{"formula": "BaMo2O5F4", "sg": "#4", "xc": "r²SCAN+rVV10", "magnetic moment per formula unit [μB]": 0.00}
{"formula": "Li4CuH3", "sg": "#166", "xc": "vdW-DF3-opt2", "magnetic moment per formula unit [μB]": 0.00}
{"formula": "TlZr3F13", "sg": "P-3m1", "xc": "r²SCAN+rVV10", "magnetic moment per formula unit [μB]": 0.00}
{"formula": "Na2ZnMnF7", "sg": "Imma", "xc": "DFT-r2SCAN", "remark": "another spin order may be lower", "magnetic moment per formula unit [μB]": 4.00}
{"formula": "TaCoIrNi", "sg": "#47", "xc": "PBEsol+SOC", "magnetic moment per formula unit [μB]": 0.63}
{"formula": "NbO(SeO3)F", "sg": "#11", "xc": "r²SCAN+rVV10", "magnetic moment per formula unit [μB]": 0.00}
{"formula": "Ag2Al2Te3Se", "sg": "#5", "xc": "r²SCAN+rVV10", "magnetic moment per formula unit [μB]": 0.00}
{"formula": "Na2Li3Hg2Bi5", "sg": "#107", "xc": "r²SCAN+rVV10", "magnetic moment per formula unit [μB]": 0.00}